Calculated properties

| Compound | Space group | Method | Remark | Energy relative to the P4/mmm order [meV/atom] |
|---|---|---|---|---|
| ordered Ba$_{0.25}$Ca$_{0.75}$Se | #74 | PBEsol+D3 | doubtful: it includes the strain energy of another functional's geometry | -5.103 |